First-principles data

compound, symmetry, case, theory, softest optical mode frequency at q = 0 (negative if unstable) [cm^-1]
Y3GaSe2, Immm, "+2% biaxial strain in the (001) plane, other dimensions held", PET-OMAD-S (machine-learned potential), 87.51